Compound  Space group  Method  Free-carrier plasma frequency [eV]  RMS Fermi velocity [×10⁵ m/s]  Interconnect figure of merit ρλ [×10⁻¹⁶ Ω m²]  Lowest plasma frequency ωp [eV]  Maximum Drude plasma frequency [eV]  Resistivity–mean free path product along the best axis [×10⁻¹⁶ Ω m²]
Nb5Mo4Zn  P4/mmm  r2SCAN  4.97  5.43  11.9  3.25  5.63  9.40